Ba4Sn3O10 [I4/mmm], negative charge carriers (e⁻); HSE06 + SOC; Seebeck coefficient S at T = 600 K and doping concentration 1e+18 cm⁻³: -457 μV K⁻¹; Seebeck coefficient S at T = 600 K and doping concentration 1e+19 cm⁻³: -263 μV K⁻¹; Seebeck coefficient S at T = 600 K and doping concentration 1e+20 cm⁻³: -95 μV K⁻¹
In4SeS3 [Pmn21], holes; r2SCAN + SOC (remark: The undoped crystal's own electrons and holes change the coefficient by 10 μV/K or more up to 10¹⁸ per cm³ at 900 K, and the second set's often at heavier doping and lower temperature too. Those values hang on the gap, and on giving electrons and holes the same relaxation time. r2SCAN usually makes a gap too narrow. HSE06 gives these bands a gap of 1.48 eV); Seebeck coefficient S at T = 600 K and doping concentration 1e+18 cm⁻³: 705 μV K⁻¹; Seebeck coefficient S at T = 600 K and doping concentration 1e+19 cm⁻³: 507 μV K⁻¹; Seebeck coefficient S at T = 600 K and doping concentration 1e+20 cm⁻³: 311 μV K⁻¹; Seebeck coefficient S at T = 600 K and doping concentration 1e+21 cm⁻³: 126 μV K⁻¹
KSnAs [P63mc], hole carriers; HSE06 + SOC; Seebeck coefficient S at T = 600 K and doping concentration 1e+18 cm⁻³: 528 μV K⁻¹; Seebeck coefficient S at T = 600 K and doping concentration 1e+19 cm⁻³: 332 μV K⁻¹; Seebeck coefficient S at T = 600 K and doping concentration 1e+20 cm⁻³: 153 μV K⁻¹; Seebeck coefficient S at T = 600 K and doping concentration 1e+21 cm⁻³: 36 μV K⁻¹
Lu3AlO6 [R-3], hole carriers; r2SCAN + SOC (remark: The holes are so heavy that they may hop rather than move in bands, which the calculation assumes); Seebeck coefficient S at T = 600 K and doping concentration 1e+18 cm⁻³: 809 μV K⁻¹; Seebeck coefficient S at T = 600 K and doping concentration 1e+19 cm⁻³: 610 μV K⁻¹; Seebeck coefficient S at T = 600 K and doping concentration 1e+20 cm⁻³: 412 μV K⁻¹; Seebeck coefficient S at T = 600 K and doping concentration 1e+21 cm⁻³: 215 μV K⁻¹
Cs2TeOF4 [Cmcm], hole carriers; r2SCAN + SOC (remark: The holes are so heavy that they may hop rather than move in bands, which the calculation assumes); Seebeck coefficient S at T = 600 K and doping concentration 1e+18 cm⁻³: 887 μV K⁻¹; Seebeck coefficient S at T = 600 K and doping concentration 1e+19 cm⁻³: 689 μV K⁻¹; Seebeck coefficient S at T = 600 K and doping concentration 1e+20 cm⁻³: 490 μV K⁻¹; Seebeck coefficient S at T = 600 K and doping concentration 1e+21 cm⁻³: 291 μV K⁻¹
RbGeBr3 [Pna21], electrons; r2SCAN + SOC; Seebeck coefficient S at T = 600 K and doping concentration 1e+18 cm⁻³: -607 μV K⁻¹; Seebeck coefficient S at T = 600 K and doping concentration 1e+19 cm⁻³: -412 μV K⁻¹; Seebeck coefficient S at T = 600 K and doping concentration 1e+20 cm⁻³: -239 μV K⁻¹; Seebeck coefficient S at T = 600 K and doping concentration 1e+21 cm⁻³: -110 μV K⁻¹
NH4La(SO4)2 [P21/m], hole carriers; HSE06 + SOC (remark: The holes are so heavy that they may hop rather than move in bands, which the calculation assumes); Seebeck coefficient S at T = 600 K and doping concentration 1e+18 cm⁻³: 848 μV K⁻¹; Seebeck coefficient S at T = 600 K and doping concentration 1e+19 cm⁻³: 650 μV K⁻¹; Seebeck coefficient S at T = 600 K and doping concentration 1e+20 cm⁻³: 452 μV K⁻¹; Seebeck coefficient S at T = 600 K and doping concentration 1e+21 cm⁻³: 257 μV K⁻¹
Pd2Sb [Cmc21], hole carriers; r2SCAN + SOC (remark: The undoped crystal's own electrons and holes change the coefficient by 10 μV/K or more up to 10²¹ per cm³ at 300 K, up to 10²¹ at 600 K and up to 10²¹ at 900 K, and the second set's often at heavier doping and lower temperature too. Those values, of which some even have their sign reversed, hang on the overlap, and on giving electrons and holes the same relaxation time. HSE06 gives these bands no gap); Seebeck coefficient S at T = 600 K and doping concentration 1e+18 cm⁻³: 2 μV K⁻¹; Seebeck coefficient S at T = 600 K and doping concentration 1e+19 cm⁻³: 2 μV K⁻¹; Seebeck coefficient S at T = 600 K and doping concentration 1e+20 cm⁻³: 2 μV K⁻¹; Seebeck coefficient S at T = 600 K and doping concentration 1e+21 cm⁻³: 7 μV K⁻¹
KNaMoO2F4 [P4/nmm], negative charge carriers (e⁻); HSE06 + SOC (remark: The electrons are so heavy that they may hop rather than move in bands, which the calculation assumes); Seebeck coefficient S at T = 600 K and doping concentration 1e+18 cm⁻³: -807 μV K⁻¹; Seebeck coefficient S at T = 600 K and doping concentration 1e+19 cm⁻³: -609 μV K⁻¹; Seebeck coefficient S at T = 600 K and doping concentration 1e+20 cm⁻³: -410 μV K⁻¹; Seebeck coefficient S at T = 600 K and doping concentration 1e+21 cm⁻³: -207 μV K⁻¹
Rb2NaBiF6 [Fm-3m], hole carriers; r2SCAN + SOC (remark: The holes are so heavy that they may hop rather than move in bands, which the calculation assumes); Seebeck coefficient S at T = 600 K and doping concentration 1e+18 cm⁻³: 832 μV K⁻¹; Seebeck coefficient S at T = 600 K and doping concentration 1e+19 cm⁻³: 634 μV K⁻¹; Seebeck coefficient S at T = 600 K and doping concentration 1e+20 cm⁻³: 435 μV K⁻¹; Seebeck coefficient S at T = 600 K and doping concentration 1e+21 cm⁻³: 232 μV K⁻¹
antiperovskite Y3InC, hole carriers; HSE06 + SOC; Seebeck coefficient S at T = 600 K and doping concentration 1e+18 cm⁻³: -31 μV K⁻¹; Seebeck coefficient S at T = 600 K and doping concentration 1e+19 cm⁻³: -29 μV K⁻¹; Seebeck coefficient S at T = 600 K and doping concentration 1e+20 cm⁻³: 5 μV K⁻¹; Seebeck coefficient S at T = 600 K and doping concentration 1e+21 cm⁻³: 70 μV K⁻¹
Ruddlesden–Popper Ba3Hf2S7 [I4/mmm], negative charge carriers (e⁻); HSE06 + SOC; Seebeck coefficient S at T = 600 K and doping concentration 1e+18 cm⁻³: -499 μV K⁻¹; Seebeck coefficient S at T = 600 K and doping concentration 1e+19 cm⁻³: -303 μV K⁻¹; Seebeck coefficient S at T = 600 K and doping concentration 1e+20 cm⁻³: -126 μV K⁻¹
BaZnS2 [Pnma], hole carriers; HSE06 + SOC; Seebeck coefficient S at T = 600 K and doping concentration 1e+18 cm⁻³: 613 μV K⁻¹; Seebeck coefficient S at T = 600 K and doping concentration 1e+19 cm⁻³: 416 μV K⁻¹; Seebeck coefficient S at T = 600 K and doping concentration 1e+20 cm⁻³: 226 μV K⁻¹; Seebeck coefficient S at T = 600 K and doping concentration 1e+21 cm⁻³: 76 μV K⁻¹
clinopyroxene CaZnGe2O6 [C2/c], negative charge carriers (e⁻); HSE06 + SOC; Seebeck coefficient S at T = 600 K and doping concentration 1e+18 cm⁻³: -451 μV K⁻¹; Seebeck coefficient S at T = 600 K and doping concentration 1e+19 cm⁻³: -258 μV K⁻¹; Seebeck coefficient S at T = 600 K and doping concentration 1e+20 cm⁻³: -96 μV K⁻¹
MgHgZn2S4 [I-42m], negative charge carriers (e⁻); HSE06 + SOC; Seebeck coefficient S at T = 600 K and doping concentration 1e+18 cm⁻³: -387 μV K⁻¹; Seebeck coefficient S at T = 600 K and doping concentration 1e+19 cm⁻³: -199 μV K⁻¹; Seebeck coefficient S at T = 600 K and doping concentration 1e+20 cm⁻³: -65 μV K⁻¹
Cu3PSe4 [I-42m], negative charge carriers (e⁻); HSE06 + SOC; Seebeck coefficient S at T = 600 K and doping concentration 1e+18 cm⁻³: -544 μV K⁻¹; Seebeck coefficient S at T = 600 K and doping concentration 1e+19 cm⁻³: -348 μV K⁻¹; Seebeck coefficient S at T = 600 K and doping concentration 1e+20 cm⁻³: -168 μV K⁻¹; Seebeck coefficient S at T = 600 K and doping concentration 1e+21 cm⁻³: -64 μV K⁻¹